Computed values

When Zr<sub>3</sub>NiRu<sub>2</sub> (P4/mmm, #123) is calculated with r2SCAN meta-GGA, the cell volume is 102.2 Å³, the number of formula units Z is 1 and the volume per atom is 17.03 Å³. We ran r²SCAN+U on Y<sub>4</sub>Cu<sub>2</sub>O<sub>7</sub> (C2/m, #12) and found that its cell volume (Z = 4) is 789.4 Å³. We ran r²SCAN+U on SrBiCr<sub>2</sub>O<sub>6</sub> (P1, #1) and found that its cell volume is 116.1 Å³ and its number of formula units Z is 1. We ran GGA-PBEsol on BaSrPbRuO<sub>6</sub> (F-43m, #216) (remark: not the ground state) and found that its cell volume is 577.6 Å³, its number of formula units Z is 4 and its volume per atom is 14.44 Å³. We ran HSE06 hybrid DFT on LiSrCuF<sub>6</sub> (P312, #149) and found that its cell volume is 119.4 Å³, its number of atoms in the cell is 9 and its volume per atom is 13.27 Å³. We ran r2SCAN meta-GGA on rhombohedral Ba<sub>2</sub>BiTaO<sub>6</sub> and found that its cell volume (hexagonal axes) is 473.3 Å³ and its number of atoms in the cell is 30. When Mn<sub>3</sub>Pt<sub>9</sub>B<sub>5</sub> (Amm2, #38) is calculated with GGA-PBE, the cell volume (34 atoms) is 438.9 Å³. We ran r²SCAN+rVV10 on Cu<sub>3</sub>Te<sub>4</sub> (P-42m, #111) and found that its cell volume is 173.4 Å³ and its number of atoms in the cell is 7. When Li2ZnGeO4 (Pc) is calculated with r²SCAN+rVV10, the cell volume (Z = 2) is 170.6 Å³. We ran r2SCAN meta-GGA on Ti<sub>2</sub>Mo (P6/mmm, #191) and found that its cell volume is 49.02 Å³, its number of atoms in the cell is 3 and its volume per atom is 16.34 Å³. When KLiTl<sub>2</sub>O<sub>2</sub> (Cm, #8) is calculated with HSE06 hybrid DFT, the cell volume is 263.3 Å³ and the number of atoms in the cell is 12. When AgCuAl2Se4 (I-42m) is calculated with HSE06 hybrid DFT, the cell volume is 371.7 Å³ and the number of atoms in the cell is 16. When Ca<sub>2</sub>TiVO<sub>6</sub> (P4/mmm, #123) is calculated with GGA-PBEsol (remark: doubtful), the cell volume is 109.7 Å³ and the number of atoms in the cell is 10. We ran r2SCAN meta-GGA on V<sub>4</sub>CAs<sub>3</sub> (P6<sub>3</sub>/mmc, #194) and found that its cell volume (Z = 2) is 213.1 Å³. We ran HSE06 hybrid DFT on CsRb<sub>4</sub>I<sub>5</sub> (Immm, #71) and found that its cell volume is 1065 Å³ and its number of formula units Z is 2. When LiDyRhBi (F-43m, #216) is calculated with r2SCAN meta-GGA, the cell volume is 303.5 Å³ and the number of formula units Z is 4. When Lu2MgS4 (Fd-3m) is calculated with PBE+D3(BJ), the cell volume is 1296 Å³ and the number of formula units Z is 8. We ran r2SCAN meta-GGA on MgRuNiAl (F-43m, #216) and found that its cell volume (Z = 4) is 210.7 Å³. We ran r2SCAN meta-GGA on K3CeP2S8 (P21/c) and found that its cell volume is 1503 Å³, its number of formula units Z is 4 and its volume per atom is 26.84 Å³. We ran SevenNet-0 (machine-learned potential) on Pb<sub>6</sub>S<sub>5</sub>Se (P2/m, #10) and found that its cell volume (Z = 1) is 331.3 Å³ and its volume per atom is 27.61 Å³. When Ta3VMo4 (P4/mmm) is calculated with r2SCAN meta-GGA, the cell volume is 128.6 Å³ and the number of formula units Z is 1. When lutetium monogermanide (LuGe) (Cmcm, #63) is calculated with GGA-PBE, the cell volume is 170.8 Å³, the number of atoms in the cell is 8 and the volume per atom is 21.35 Å³. We ran PET-OMAD-S (machine-learned potential) on Ba3MgGe2 (Pn-3m) and found that its cell volume is 448.7 Å³ and its number of formula units Z is 2. We ran r2SCAN meta-GGA on LiBaNpN<sub>3</sub> (Cmcm, #63) and found that its cell volume (Z = 4) is 355.4 Å³.